First-principles data

According to r2SCAN+rVV10, AtBaH₂ [Fmmm, No. 69] has a conduction-band effective mass of 0.63 m₀.
According to SG4, ZnCd₂Al₂Te₆ (zinc cadmium aluminum telluride) [P1, No. 1] has a conduction-band effective mass of 0.15 m₀.